DFT results

Q: What does r²SCAN give for CuNa2Se2 [Cmc21]?
A: The imaginary part of the dielectric constant due to interband transitions at 3 eV is 0.49 and the imaginary part of the dielectric constant due to interband transitions at 5 eV is 4.5.

Task: estimate the r²SCAN result for YZr9O20 [P1].
Answer: net magnetization 0.034 T

Task: estimate the rVV10 result for Hf2SSe2Te [P3m1] (+0.75% uniaxial strain along [11-20]).
Answer: DOS within ~0.2 eV of EF 0.229 states/eV per atom, strain energy 0.358 meV per atom and uniaxial tensile stress (negative in compression) 0.639 GPa

Q: What does r²SCAN give for Ca2RhZn3 [P63/mmc]?
A: The C11 is 96.3 GPa, the C12 is 43.9 GPa, the C13 is 55.6 GPa, the C33 is 133 GPa and the C44 is 38.1 GPa.

Task: estimate the r²SCAN+rVV10 result for Sb0.44S0.56 glass (remark: a learned potential made the glass; its conductivities tend to be high).
Answer: amorphous limit of thermal conductivity (Cahill–Pohl) at 300 K 0.31 W/mK, Cahill–Pohl κ_min(T → ∞) 0.31 W/mK, compressional wave velocity 2.47 km s⁻¹ and transverse sound speed cT 1.36 km s⁻¹

Q: What does r²SCAN give for IrNi2Nb [P4/mmm]?
A: The niobium 4d occupation number per atom is 4.2, the centre of gravity of the occupied Nb 4d states with respect to the Fermi energy is -4.07 eV, the nickel 3d occupation number per atom is 8.8, the centre of gravity of the occupied Ni 3d states with respect to the Fermi energy is -2.52 eV, the iridium 5d occupation number per atom is 8.0 and the centre of gravity of the occupied Ir 5d states with respect to the Fermi energy is -4.01 eV.

Task: estimate the r²SCAN result for MgCa2GeN [P4/mmm].
Answer: elastic shear modulus 51.6 GPa, Young modulus 123 GPa, negative ratio of transverse to axial strain 0.19, mass density 3.21 g/cm^3, bulk modulus (K) 65.5 GPa and AU 0.31

Q: What does r²SCAN give for GaZn2CuSr [Imm2]?
A: The reflectivity at 450 nm is 70 %, the reflectivity at 550 nm is 77 %, the reflectivity at 633 nm is 71 % and the reflectivity at 650 nm is 70 %.